Computed values

DFT-PBEsol gives Hf$_{2}$N$_{2}$Se (space group P-3m1, no. 164) a formation enthalpy of -1.80 eV atom⁻¹.